{"compound": "InCu2Bi", "space_group": "Pmmn", "method": "r²SCAN", "remark": "without LO-TO splitting", "top zone-centre optical mode [cm^-1]": 213}
{"compound": "DyHo₂O₆Rb₃", "space_group": "No. 12", "method": "r²SCAN", "E_form [eV/atom]": -3.0}
{"compound": "BiHf₃InMnZr₃", "space_group": "No. 174", "system": "1/1 SL", "method": "MACE-MPA-0 (machine-learned potential)", "remark": "doubtful: it relaxed to a cell whose proportions differ from the given one's by over 8%", "mean atomic volume [Å^3/atom]": 22}
{"compound": "La2MgIrO6", "space_group": "P21/c", "method": "r²SCAN", "electron occupation of the 5d subshell per lanthanum atom": 1.2, "occupied La 5d band center relative to the valence band maximum [eV]": -4.25, "electron occupation of the 4f subshell per lanthanum atom": 0.2, "occupied La 4f band center relative to the valence band maximum [eV]": -3.16, "electron occupation of the 5d subshell per iridium atom": 6.7, "occupied Ir 5d band center relative to the valence band maximum [eV]": -3.58}
{"compound": "aluminium orthovanadate (AlVO₄)", "space_group": "No. 216", "method": "LDA+U", "conduction-band effective mass [mₑ]": 3.67}
{"compound": "Zr2TaSi6", "space_group": "C222", "method": "vdW-DF2", "E_form [eV/atom]": -0.1}
{"compound": "CoFe₉Mn₂", "space_group": "No. 187", "method": "MEAM (force field)", "bulk modulus K [GPa]": 172}
{"compound": "Ga₂GeTe", "space_group": "No. 122", "method": "r²SCAN", "clamped-ion permittivity ε∞ computed with the r2SCAN functional": 13.82}
{"compound": "Al₂Se₄Yb", "space_group": "No. 66", "method": "r²SCAN", "average volume of ytterbium atoms by Bader partitioning [Å3]": 18.6, "average volume of aluminum atoms by Bader partitioning [Å3]": 6.0, "average volume of selenium atoms by Bader partitioning [Å3]": 35.8}
{"compound": "In₇PdSr₂", "space_group": "No. 115", "method": "r²SCAN", "ε1 at 633 nm": -4.4, "Im(ε) at 633 nm": 26}
{"compound": "PtAuInTe3", "space_group": "Cmcm", "method": "r2SCAN+rVV10", "main component Vzz of the EFG tensor at In [×10²¹ V/m²]": 10.9, "(Vxx − Vyy)/Vzz at the In site": 0.15, "modulus of the indium nuclear quadrupole coupling e²Qq/h [MHz]": 203, "highest NQR transition frequency for In [MHz]": 33.7}
{"compound": "InLa₂NY", "space_group": "No. 123", "method": "HSE", "calculated band-gap energy [eV]": 0.0}